Simulation summary

crystal; symmetry; system; method; remark; result
orthorhombic Pd7CuP2; Fmmm; Au replacing Pd (AuPd) (12-fold site), 1 in 21; rev-vdW-DF2; -; electronic DOS in a window of about ±0.4 eV centered on the Fermi energy 0.466 states/eV per atom
tetragonal VPd5As; P4/mmm; Sn replacing As (Sn_{As}), 1 in 4; r²SCAN; -; substitutional energy 0.27 eV
C6H6ONBr; P21; -; r2SCAN+rVV10 shifted to the HSE06 gap; -; "photon energy hν at the 1 per micron onset of direct absorption 4.79 eV; calculated onset energy in excess of the band gap Eg 0.03 eV; photon energy hν at the 10 per micron onset of direct absorption 4.84 eV; direct absorption coefficient at 589 nm 0.00 per μm; ideal solar cell efficiency η (thickness L = 0.5 μm, direct absorption) 0.0 %"
monoclinic C5H12ClNO2; P21; -; r2SCAN+rVV10; -; "ΔE_hull 97 meV atom⁻¹; cohesive energy per atom 4.20 eV atom⁻¹; crystal density 1.39 g/cm³"
hexagonal Ba2BiRuO6; P63/mmc; -; r²SCAN; -; "ΔE_hull 26 meV atom⁻¹; cohesive energy per atom 4.99 eV atom⁻¹; crystal density 7.03 g/cm³; DFT+SOC formation energy -1.973 eV atom⁻¹"
CsNiH3; P63/mmc; -; r²SCAN; -; total magnetic moment per atom 0.00 μB/atom
orthorhombic CoB; Pnma; -; TM; doubtful: it includes the strain energy of another functional's geometry; formation enthalpy -0.46 eV atom⁻¹
Rh2O3(II)-type Ga2O3(100) slab; -; 14.7 Å film; HSE06; -; surface energy γ 1.19 J/m²
InAl2N3; Cmc21; -; r2SCAN+rVV10; -; bulk modulus K 189 GPa
tetragonal Y10CdAg; I4/mmm; -; r²SCAN; -; cell volume per atom 30.6 Å³/atom
Ge–As–Se glass (17 at.% Ge, 7 at.% As and 76 at.% Se); -; -; r2SCAN+rVV10; a learned potential made the glass; "mass per unit volume 4.191 g/cm³; Young's modulus (Y) 11.645 GPa; average coordination number Z 2.414; bond length (mean) 2.382 Å; formation energy -0.095 eV atom⁻¹"
triclinic C21H13CdNO4(100) slab; P-1; terminated by H (out of C2H), with 2 C (out of C2H) and C2OH beneath, from the bulk band edges; r2SCAN+rVV10; -; conduction band minimum below the vacuum level 3.37 eV